Task: estimate the r²SCAN+rVV10 result for amorphous Si32Ge29Se39 (remark: a learned potential made the glass; its conductivities tend to be high).
Answer: Cahill-Pohl minimum thermal conductivity at 300 K 0.52 W/(m·K), high-temperature minimum thermal conductivity (Cahill model) 0.54 W/(m·K), longitudinal acoustic velocity 3.84 km s⁻¹ and transverse sound velocity 2.22 km s⁻¹

Task: estimate the LDA result for La2Zn3InAl4 (space group Amm2).
Answer: D(E) averaged from about 0.2 eV below to about 0.2 eV above E_F 0.218 states/eV per atom

Q: What does r²SCAN give for Si on Y's site next to interstitial O in cubic Y2O3 (space group Ia-3) (remark: the host may rearrange around Si_Y–O_i(+3))?
A: The pair binding energy for (Si_Y–O_i)[3+] from Si_Y[2+] + O_i[1+] (energy released on pairing) is 0.35 eV.

Task: estimate the r²SCAN result for SrNbO2N (space group Ima2).
Answer: density ρ 5.59 g/cc